Computed values

orthorhombic Cr2MnMo3V6 [Cmmm] by PET-OMat-S (machine-learned potential) -> unit cell volume (24 atoms) 320.7 Å³, volume per atom 13.36 Å³
GeBi2Se2Te2 [R3m] by rev-vdW-DF2 -> cell volume (hexagonal axes, Z = 3) 627.3 Å³
ScCuGe [F-43m] by r2SCAN meta-GGA -> cell volume V 206.8 Å³, number of formula units Z 4, volume per atom 17.23 Å³
hexagonal Ge3Ti5 [P6_3/mcm] by r2SCAN0 -> unit cell volume 252.5 Å³, number of atoms in the cell 16, volume per atom 15.78 Å³
Hg2Cd2S3Se [P4/mmm] by MACE-MPA-0 (machine-learned potential) -> unit cell volume 177.4 Å³, number of formula units Z 1
cubic Pd2Si [Fm-3m] by PET-OMAD-S (machine-learned potential) -> unit cell volume 180.4 Å³, number of atoms in the cell 12
monoclinic Al3B2N6Y [Cm] by DFT (PBEsol) -> unit-cell volume (24 atoms) 254.0 Å³
hexagonal Ge2NbNi3 [P6_3/mmc] by r2SCAN meta-GGA -> volume of the conventional unit cell (12 atoms) 154.0 Å³
monoclinic ordered Ga0.75Al1.25O3 [C2/m] by r2SCAN meta-GGA -> unit cell volume (80 atoms) 767.2 Å³
AcMgNi4 [F-43m] by r2SCAN meta-GGA -> cell volume (24 atoms) 372.5 Å³, volume per atom 15.52 Å³
trigonal AlAsInP [P3m1] by GFN1-xTB (tight binding) -> cell volume V 94.36 Å³, number of formula units Z 1, volume per atom 23.59 Å³
hexagonal Hf5Sb4 [P6_3/mcm] by r2SCAN meta-GGA -> cell volume V 389.0 Å³, number of atoms in the cell 18, volume per atom 21.61 Å³
hexagonal LaNi2Pt3 [P6/mmm] by r2SCAN meta-GGA -> volume of the conventional unit cell 100.9 Å³, number of atoms in the cell 6, volume per atom 16.82 Å³
cubic BiNiSe [P2_13] by r2SCAN+rVV10 -> unit cell volume 236.9 Å³, number of atoms in the cell 12, volume per atom 19.74 Å³
orthorhombic BiInO4 [Cmmm] by r2SCANh -> unit cell volume (12 atoms) 157.9 Å³
cubic Fe3Sn [Pm-3n] by r2SCAN meta-GGA -> cell volume 113.0 Å³, number of formula units Z 2, volume per atom 14.12 Å³